Calculated properties

## Cd2SPo (space group I-42d)
PET-MAD-S 1.6 (machine-learned potential) results
volume of the conventional unit cell (16 atoms): 497.0 Å³

## Sn2Hg3Se2Te3 (space group R3m)
r²SCAN+rVV10 results
volume of the conventional unit cell (hexagonal axes): 816.7 Å³
number of atoms in the cell: 30

## Fr3Cs3H2Br4 (space group C2/m)
DFT-r2SCAN results
volume of the conventional unit cell (Z = 2): 1078 Å³
volume per atom: 44.91 Å³

## Cd2HgZnSe4 (space group P-4m2)
Stillinger-Weber (force field) results
volume of the conventional unit cell: 211.8 Å³
number of formula units Z: 1

## PtBi2O6 (space group P321)
r²SCAN+rVV10 results
volume of the conventional unit cell (Z = 3): 369.4 Å³

## MoWC (space group P2_12_12)
DFT-r2SCAN results
volume of the conventional unit cell: 149.1 Å³
number of atoms in the cell: 12

## Lu2C3N6 (space group R32)
AM05 results
volume of the conventional unit cell (hexagonal axes): 502.3 Å³
number of formula units Z: 3

## Al10Co2NbTaTi2 (space group I4/mmm)
MACE-MPA-0 (machine-learned potential) results
volume of the conventional unit cell: 487.9 Å³
number of formula units Z: 2